Li2CN2 in I4/mmm; DFT-PBEsol; hole conductivity effective mass (directional harmonic mean): 1.108 m_e; VRH shear modulus G: 15.35 GPa; E_VRH: 41.91 GPa; elastic stiffness c11: 63.28 GPa; elastic stiffness c12: 31.59 GPa
BGaP2 in P-4m2; DFT (LDA) (remark: doubtful: the gap is so narrow that the bands may be inverted); hole conductivity effective mass (directional harmonic mean): 0.238 m_e
O3-NaRhO2 in R-3m, -4.5% biaxial strain in the (0001) plane; revPBE (remark: doubtful); hole conductivity effective mass (directional harmonic mean): 3.039 m_e
WMoS3Se in P3m1, +2.4% biaxial strain in the (0001) plane; GFN1-xTB (tight binding) (remark: doubtful: it relaxed to a cell whose proportions differ from the given one's by over 8%); hole conductivity effective mass (directional harmonic mean): 0.587 m_e; strain-induced change in total energy: 12.43 meV atom⁻¹; mean biaxial stress (tension positive): 4.510 GPa
CsK3F4 in Pm-3m; PBE+D3(BJ) (remark: doubtful); hole conductivity effective mass (directional harmonic mean): 1.429 m_e
Ca2MgC3N6 in C2/m; DFT-PBEsol; hole conductivity effective mass (directional harmonic mean): 0.958 m_e; VRH shear modulus G: 22.77 GPa; E_VRH: 62.57 GPa; highest zone-center phonon frequency of the computed cell: 2097 cm-1; ΔE_mix vs. R-3m CaCN2 and R-3m MgCN2: 11.76 meV atom⁻¹; Poisson's ratio (Voigt–Reuss–Hill average): 0.374
ordered K1.5Na0.5TeO4 in P-3m1; r2SCAN+rVV10 (remark: doubtful); hole conductivity effective mass (directional harmonic mean): 2.780 m_e
rock-salt SrSe; DFT (r2SCAN); hole conductivity effective mass (directional harmonic mean): 0.475 m_e
double perovskite Ba2MgWO6 in Fm-3m; vdW-DF2 (remark: doubtful); hole conductivity effective mass (directional harmonic mean): 1.611 m_e
ordered Ge0.5Si0.5C in P-6m2, -2% [1-100] uniaxial strain; DFT (LDA) (remark: doubtful); hole conductivity effective mass (directional harmonic mean): 0.484 m_e
B2NP in P-4m2, -1.5% biaxial strain parallel to (001); DFT-PBEsol; hole conductivity effective mass (directional harmonic mean): 0.281 m_e; VRH shear modulus G: 221.2 GPa; E_VRH: 515.7 GPa; elastic stiffness c11: 568.8 GPa; elastic stiffness c12: 58.93 GPa
wurtzite AlN in P63mc; DFT (LDA); hole conductivity effective mass (directional harmonic mean): 0.682 m_e
rutile SnO2 in P42/mnm, -1.6% biaxial strain parallel to (001); PBE+rVV10L; hole conductivity effective mass (directional harmonic mean): 1.379 m_e
α-Ga2O3; PBE+D3; hole conductivity effective mass (directional harmonic mean): 1.375 m_e
lanthanum scandium oxide LaScO3 in R-3c, fixed LaLuO3 cell; DFT (r2SCAN); hole conductivity effective mass (directional harmonic mean): 0.902 m_e
TiSiC2 in P-4m2; DFT-PBEsol (remark: doubtful: the gap is so narrow that the bands may be inverted); hole conductivity effective mass (directional harmonic mean): 0.745 m_e
rock-salt MgO, (111) biaxial strain, ε∥ = -3.6%, ε⊥ = 0; LAK; hole conductivity effective mass (directional harmonic mean): 0.919 m_e; strain-induced change in total energy: 36.97 meV atom⁻¹; mean biaxial stress (tension positive): -19.37 GPa
Sc2SbFeO6 in Cm; DFT (LDA) (remark: doubtful); hole conductivity effective mass (directional harmonic mean): 1.476 m_e
c-BAs, pressurized to 10 GPa; GFN1-xTB (tight binding); hole conductivity effective mass (directional harmonic mean): 0.202 m_e
ordered Sc0.25Ga0.5Al0.25N in Cmmm; DFT (LDA) (remark: doubtful); hole conductivity effective mass (directional harmonic mean): 0.648 m_e
zinc-blende AlP in F-43m; DFT (r2SCAN); hole conductivity effective mass (directional harmonic mean): 0.359 m_e
ordered Si0.5Ge2.5N4 in Pm, +0.75% biaxial strain parallel to (010); DFT (r2SCAN) (remark: doubtful); hole conductivity effective mass (directional harmonic mean): 3.978 m_e
hexagonal diamond Si; revPBE; hole conductivity effective mass (directional harmonic mean): 0.258 m_e; vs expt.: Si (phase not stated): hole mass = 0.16 m_e (lowest hole mass)
T2-MgAl2C2, pressurized to 8 GPa; DFT (r2SCAN); hole conductivity effective mass (directional harmonic mean): 0.604 m_e